DFT results

Within PBEsol, orthorhombic CaZrO₃ (ε_[010] = -0.8%, uniaxial) is found to have a computed smallest direct gap of 3.983 eV.

SnHfO₄ (Pmmm) was studied in r2SCAN+D3(BJ)-ATM, where its computed smallest direct gap equals 2.790 eV.

Within HSE06, Ag₂ZnSiO₄ (I4̄2m) is found to have a computed smallest direct gap of 2.396 eV.

Within PBEsol, Sr2ZnTe2F2 (P-4m2) is found to have a computed smallest direct gap of 1.796 eV.

Ga5P3AsSb (R3m) was studied in r2SCAN0, where its computed smallest direct gap equals 1.496 eV.

SnHfBr₆ (C2/m) was studied in rev-vdW-DF2, where its computed smallest direct gap equals 2.279 eV.

Within PBEsol, wolframite InNbO₄ (shear strain of +3% between the [100] and [010] directions) is found to have a computed smallest direct gap of 3.427 eV.

Within PBEsol, VPO₅ (P4/nmm) (P4/n starting geometry) is found to have a computed smallest direct gap of 1.782 eV.

Within HSE12s, TlKCl₂ (R3̄m) is found to have a computed smallest direct gap of 4.704 eV.

RbNaPb₂As₂ (P3m1) was studied in HISS, where its computed smallest direct gap equals 0.788 eV.

PbH₃Cl (Cmc2₁) (1 GPa) was studied in HLE17, where its computed smallest direct gap equals 4.366 eV.

In₄SeS₃ (Cm) was studied in LDA (VWN), where its computed smallest direct gap equals 0.443 eV.

B₂SbAs (Cm) (ε_[100] = +3%, uniaxial) was studied in GW (G0W0 from r2SCAN), where its computed smallest direct gap equals 1.157 eV.

Within LDA, KLiO (Cmce) (shear strain of +0.75% between the [100] and [010] directions) is found to have a computed smallest direct gap of 2.972 eV.

Within r2SCAN, GaP (Pa3̄) (cell parameters taken from GaAs) is found to have a computed smallest direct gap of 0.289 eV. As measured, unstrained GaP (zincblende, F-43m) has a smallest direct gap of 2.8 eV (Γ15v to Γ1c).

Within HISS, ramsdellite-type TiO₂ is found to have a computed smallest direct gap of 5.026 eV. In experiments on TiO2 (anatase, I41/amd), the smallest direct gap is 3.5 eV.

Within r2SCAN, BeMg₂SeTe₂ (Imm2) is found to have a computed smallest direct gap of 2.188 eV.

Ca₂ZnO₃ (P2₁/m) was studied in HSE06, where its computed smallest direct gap equals 4.864 eV and its hole effective mass (harmonic mean over directions) equals 1.031 mₑ.

Hf₃Si₄C₇ (R3m) was studied in HSE12s+SOC, where its computed smallest direct gap equals 1.616 eV.

MgPb2SnSe4 (C2/m) was studied in HSE06, where its computed smallest direct gap equals 0.966 eV.

Within HSE06, TiSiN2O (Cc) is found to have a computed smallest direct gap of 3.768 eV.

Li₂Ba₂BiAs (P6̄m2) was studied in PBEsol, where its computed smallest direct gap equals 0.685 eV.

B2S3 (Cmc21) (+1% uniaxial strain along [100]) was studied in HSE12s, where its computed smallest direct gap equals 3.179 eV.

Within HSE06, Hg2Mg4S3Se3 (P3m1) is found to have a computed smallest direct gap of 1.789 eV.